Computed values

| compound | symmetry | functional | result |
|---|---|---|---|
| Se₄SnTe | C2/m, monoclinic | r2SCAN+rVV10 | rms vibrational amplitude of tin along a single axis at T = 0 K 0.041 Å; rms vibrational amplitude of tellurium along a single axis at T = 0 K 0.041 Å; rms vibrational amplitude of selenium along a single axis at T = 0 K 0.046 Å |
| Ba₂CrN₃ | P1̄, triclinic | DFT (r2SCAN) | rms vibrational amplitude of barium along a single axis at T = 0 K 0.038 Å; rms vibrational amplitude of chromium along a single axis at T = 0 K 0.037 Å; rms vibrational amplitude of nitrogen along a single axis at T = 0 K 0.062 Å |
| GaInO₂ | R3̄m, rhombohedral | DFT (r2SCAN) | rms vibrational amplitude of indium along a single axis at T = 0 K 0.037 Å; rms vibrational amplitude of gallium along a single axis at T = 0 K 0.036 Å; rms vibrational amplitude of oxygen along a single axis at T = 0 K 0.051 Å |
| Nb4Co2N | Fd-3m | DFT (r2SCAN) | rms vibrational amplitude of niobium along a single axis at T = 0 K 0.033 Å; rms vibrational amplitude of cobalt along a single axis at T = 0 K 0.042 Å; rms vibrational amplitude of nitrogen along a single axis at T = 0 K 0.050 Å |
| Li5GaS4 | P21/m | DFT (r2SCAN) | rms vibrational amplitude of lithium along a single axis at T = 0 K 0.100 Å; rms vibrational amplitude of gallium along a single axis at T = 0 K 0.045 Å; rms vibrational amplitude of sulfur along a single axis at T = 0 K 0.056 Å |